Simulation summary

Crystal & Space group & Theory & Formation energy [eV/atom] \\
\hline
B2Fe2N3Sc3 & I4/mmm, No. 139 & r2SCAN & -1.3 \\
CSnZr3 & Pm-3m, No. 221 & r2SCAN & -0.6 \\
AsBa2CuO & P21/m, No. 11 & HSE06 & -1.5 \\
Ag2InS4Sb & Pmn21, No. 31 & r2SCAN+rVV10 & -0.3 \\
Ba4Ca3Sb4Sc & I-42m, No. 121 & r2SCAN & -1.0 \\
Pd6In3Hf2Ga & Cmmm & r2SCAN+SOC & -0.7 \\
Nb2O6Ru & P42/mnm, No. 136 & r2SCAN & -2.4 \\
CLu3Pb & Pm-3m, No. 221 & MACE-MPA-0 (machine-learned potential) & -0.6 \\
Mg2SOCl2 & C2 & r2SCAN+D3(BJ) & -1.8 \\
Al3Ga2PtSc3 & P-62m, No. 189 & AM05 & -0.9 \\
Ca2F2GeTe2 & P-4m2, No. 115 & PET-MAD-S 1.6 (machine-learned potential) & -2.2 \\
SrMgSn2O6 & R-3 & r2SCAN+rVV10 & -2.4 \\
B2Be7C3 & R3m, No. 160 & r2SCAN & -0.1 \\
C2CuGaNb4 & P-6m2, No. 187 & r2SCAN & -0.4 \\
Ca2In5Zn & I4/mmm, No. 139 & r2SCAN & -0.3 \\
warwickite BGaMgO4 & - & r2SCAN+rVV10 & -2.6 \\